First-principles data

Task: estimate the r²SCAN result for Ti₃AuC (P2₁/m).
Answer: energy above hull 92 meV/atom, cohesive energy 5.65 eV/atom, states at Fermi level 0.61 per eV per atom, unenhanced Sommerfeld coefficient 7.20 mJ/(mol K²), density 8.10 g/cm³ and formation energy with spin-orbit coupling -0.645 eV/atom

Task: estimate the PBEsol+DMFT at 600 K with a fixed double counting result for PrCo2B2 (I4/mmm) (remark: 4f levels left out).
Answer: magnetic ions' share of the states at the poorer edge of the gap by DMFT, taken as 0 if there is no gap or a wide band sets it 0.00 % and electronic heat capacity coefficient by DMFT 5.70 mJ/(mol K²)

Task: estimate the r²SCAN result for Tl₃Cr₂HfS₆ (C2/m).
Answer: energy above hull 12 meV/atom, cohesive energy 4.13 eV/atom, states at Fermi level 0.19 per eV per atom, unenhanced Sommerfeld coefficient 5.3 mJ/(mol K²), density 6.85 g/cm³ and formation energy with spin-orbit coupling -0.998 eV/atom

Task: estimate the r²SCAN result for Ta₄CoZn (P4/mcc).
Answer: energy above hull 37 meV/atom, cohesive energy 6.44 eV/atom, states at Fermi level 0.81 per eV per atom, unenhanced Sommerfeld coefficient 11.46 mJ/(mol K²), density 14.67 g/cm³ and formation energy with spin-orbit coupling -0.113 eV/atom

Task: estimate the r²SCAN result for Pd₃Cu₂As (Cmmm).
Answer: energy above hull 76 meV/atom, cohesive energy 4.00 eV/atom, states at Fermi level 0.44 per eV per atom, unenhanced Sommerfeld coefficient 6.24 mJ/(mol K²) and density 10.29 g/cm³

Task: estimate the r²SCAN result for NdTm₃S₆ (P2₁/m).
Answer: vibrational entropy (50 K) 34 J/(mol K), vibrational entropy (100 K) 105 J/(mol K), vibrational entropy (200 K) 230 J/(mol K), vibrational entropy (298 K) 319 J/(mol K), vibrational entropy (600 K) 486 J/(mol K) and vibrational entropy (1000 K) 612 J/(mol K)

Task: estimate the PBEsol+DMFT result for the (100) surface of Zr2TiGa2 (P4/mbm) (10.5 Å film).
Answer: electronic heat capacity coefficient γ 25.085 mJ/(mol K²)

Task: estimate the r²SCAN result for ScMnFeB₂ (I4̄m2).
Answer: energy above hull 66 meV/atom, cohesive energy 5.34 eV/atom, states at Fermi level 0.39 per eV per atom, unenhanced Sommerfeld coefficient 4.55 mJ/(mol K²) and density 5.54 g/cm³

Task: estimate the r²SCAN result for CaAu₂Ge₂ (I4/mmm).
Answer: vibrational entropy (50 K) 51.5 J/(mol K), vibrational entropy (100 K) 107.0 J/(mol K), vibrational entropy (200 K) 182.5 J/(mol K), vibrational entropy (298 K) 230.0 J/(mol K), vibrational entropy (600 K) 315.5 J/(mol K) and vibrational entropy (1000 K) 379.0 J/(mol K)

Q: What does r²SCAN give for CsCl-type MgPd?
A: The isochoric heat capacity (50 K) is 14.0 J/(mol K), the isochoric heat capacity (100 K) is 29.6 J/(mol K), the isochoric heat capacity (200 K) is 42.6 J/(mol K), the isochoric heat capacity (298 K) is 46.2 J/(mol K), the isochoric heat capacity (600 K) is 49.0 J/(mol K) and the isochoric heat capacity (1000 K) is 49.6 J/(mol K).

Q: What does r²SCAN give for Dy2NiSn6 (Cmmm) (remark: 4f levels left out)?
A: The energy above hull is 0.0 meV/atom, the states at Fermi level is 0.32 per eV per atom, the unenhanced Sommerfeld coefficient is 6.75 mJ/(mol K²), the density is 8.42 g/cm³ and the formation energy with spin-orbit coupling is -0.489 eV/atom.

Q: What does r²SCAN give for CaAu₂Bi (Amm2)?
A: The energy above hull is 114 meV/atom, the cohesive energy is 3.31 eV/atom, the states at Fermi level is 0.43 per eV per atom, the unenhanced Sommerfeld coefficient is 4.04 mJ/(mol K²), the density is 10.91 g/cm³ and the formation energy with spin-orbit coupling is -0.484 eV/atom.

Q: What does r²SCAN give for BaPd₂Ga₃ (Cmcm)?
A: The energy above hull is 0.0 meV/atom, the cohesive energy is 3.81 eV/atom, the states at Fermi level is 0.43 per eV per atom, the unenhanced Sommerfeld coefficient is 6.12 mJ/(mol K²) and the density is 7.71 g/cm³.

Task: estimate the PBEsol+DMFT result for the (11-20) surface of CoWP2 (P63/mmc) (4.9 Å film).
Answer: electronic heat capacity coefficient γ 9.436 mJ/(mol K²)

Task: estimate the r²SCAN result for Ca₆Au₅As (Immm).
Answer: energy above hull 46 meV/atom, cohesive energy 3.62 eV/atom, states at Fermi level 0.41 per eV per atom, unenhanced Sommerfeld coefficient 11.8 mJ/(mol K²), density 7.65 g/cm³ and formation energy with spin-orbit coupling -0.907 eV/atom

Task: estimate the r2SCAN+rVV10 result for ZrNbTe4 (C2/m).
Answer: energy above hull 47 meV/atom, cohesive energy 4.55 eV/atom, states at Fermi level 0.54 per eV per atom, unenhanced Sommerfeld coefficient 7.56 mJ/(mol K²), density 6.68 g/cm³ and formation energy with spin-orbit coupling -0.751 eV/atom

Q: What does r²SCAN give for B-Ta₂O₅ (C2/c)?
A: The isochoric heat capacity (50 K) is 18.9 J/(mol K), the isochoric heat capacity (100 K) is 51.8 J/(mol K), the isochoric heat capacity (200 K) is 102.2 J/(mol K), the isochoric heat capacity (298 K) is 129.5 J/(mol K), the isochoric heat capacity (600 K) is 159.6 J/(mol K) and the isochoric heat capacity (1000 K) is 168.7 J/(mol K).
Experiment gives Ta2O5 (phase not stated) a heat capacity of 135 J/(mol K) (300 K, crystalline material).

Q: What does r²SCAN give for LaCu₇O₁₂ (Im3̄)?
A: The volume at 300 K is 9.81 Å³/atom, the density at 300 K is 6.57 g/cm³, the static bulk modulus is 202 GPa, the bulk modulus at 0 K is 195 GPa, the bulk modulus at 300 K is 192 GPa and the heat capacity at constant pressure at 300 K is 388 J/(mol K).

Task: estimate the r2SCAN, harmonic result for YZrN2 (P4/nmm).
Answer: ratio of the lowest phonon gap's upper edge to its lower (1 if there is no gap) by r2SCAN 1.04, zero-point energy by r2SCAN 58.3 meV per atom and vibrational entropy at 298 K by r2SCAN 80.8 J/(mol K)

Task: estimate the r2SCAN, harmonic result for CO2 (I-42d).
Answer: ratio of the lowest phonon gap's upper edge to its lower (1 if there is no gap) by r2SCAN 1, zero-point energy by r2SCAN 137.4 meV per atom and vibrational entropy at 298 K by r2SCAN 20.4 J/(mol K)

Q: What does r²SCAN give for CeNiAsH₂ (P6₃/mmc)?
A: The energy above hull is 0.0 meV/atom, the cohesive energy is 4.06 eV/atom, the states at Fermi level is 0.34 per eV per atom, the unenhanced Sommerfeld coefficient is 3.95 mJ/(mol K²) and the density is 7.28 g/cm³.

Q: What does r²SCAN give for Sr2Cu16Zn (R3m)?
A: The energy above hull is 23 meV/atom, the cohesive energy is 3.58 eV/atom, the states at Fermi level is 0.30 per eV per atom, the unenhanced Sommerfeld coefficient is 13.3 mJ/(mol K²) and the density is 7.74 g/cm³.

Task: estimate the PET-OMAD-S (machine-learned potential) result for CsMg₄As₃ (P4/mmm).
Answer: entropy at 298.15 K 283.60 J/(mol K)

Q: What does r²SCAN give for Ta4NbRu (P4/mmm)?
A: The energy above hull is 26 meV/atom, the cohesive energy is 7.64 eV/atom, the states at Fermi level is 0.69 per eV per atom, the unenhanced Sommerfeld coefficient is 9.78 mJ/(mol K²), the density is 14.8 g/cm³ and the formation energy with spin-orbit coupling is -0.220 eV/atom.

Task: estimate the r²SCAN result for gamma-Er₂Si₂O₇.
Answer: vibrational entropy (50 K) 14 J/(mol K), vibrational entropy (100 K) 51 J/(mol K), vibrational entropy (200 K) 126 J/(mol K), vibrational entropy (298 K) 194 J/(mol K), vibrational entropy (600 K) 345 J/(mol K) and vibrational entropy (1000 K) 475 J/(mol K)

Q: What does r²SCAN give for BaSrCa₂Ag₄ (R3̄m)?
A: The energy above hull is 73 meV/atom, the cohesive energy is 2.65 eV/atom, the states at Fermi level is 0.78 per eV per atom, the unenhanced Sommerfeld coefficient is 14.64 mJ/(mol K²) and the density is 5.34 g/cm³.

Task: estimate the r2SCAN+U result for WMoF₆ (R3̄).
Answer: vibrational entropy (50 K) 19.2 J/(mol K), vibrational entropy (100 K) 61.6 J/(mol K), vibrational entropy (200 K) 140.8 J/(mol K), vibrational entropy (298 K) 203.2 J/(mol K), vibrational entropy (600 K) 328.8 J/(mol K) and vibrational entropy (1000 K) 428.0 J/(mol K)

Task: estimate the r2SCAN+rVV10 result for K₂ThSeS₂ (C2/m).
Answer: vibrational entropy (50 K) 29.4 J/(mol K), vibrational entropy (100 K) 84.0 J/(mol K), vibrational entropy (200 K) 168.0 J/(mol K), vibrational entropy (298 K) 223.8 J/(mol K), vibrational entropy (600 K) 325.8 J/(mol K) and vibrational entropy (1000 K) 401.4 J/(mol K)

Q: What does r²SCAN give for Ba₃Pt₃Zn₈ (Immm)?
A: The energy above hull is 67 meV/atom, the cohesive energy is 2.97 eV/atom, the states at Fermi level is 0.51 per eV per atom, the unenhanced Sommerfeld coefficient is 16.7 mJ/(mol K²), the density is 7.96 g/cm³ and the formation energy with spin-orbit coupling is -0.455 eV/atom.

Q: What does r2SCAN+rVV10 give for Sr2HgBiP (P21/m)?
A: The energy above hull is 16 meV/atom, the cohesive energy is 3.06 eV/atom, the states at Fermi level is 0.002 per eV per atom, the unenhanced Sommerfeld coefficient is 0.020 mJ/(mol K²), the density is 6.34 g/cm³ and the formation energy with spin-orbit coupling is -0.927 eV/atom.

Q: What does r²SCAN give for Zr2CrRh (P4/mmm)?
A: The energy above hull is 86 meV/atom, the cohesive energy is 5.43 eV/atom, the states at Fermi level is 0.41 per eV per atom, the unenhanced Sommerfeld coefficient is 3.84 mJ/(mol K²) and the density is 7.99 g/cm³.

Q: What does r²SCAN give for Hf₄CuInC₂ (P6̄m2)?
A: The energy above hull is 105 meV/atom, the cohesive energy is 6.51 eV/atom, the states at Fermi level is 0.57 per eV per atom, the unenhanced Sommerfeld coefficient is 10.72 mJ/(mol K²), the density is 11.56 g/cm³ and the formation energy with spin-orbit coupling is -0.645 eV/atom.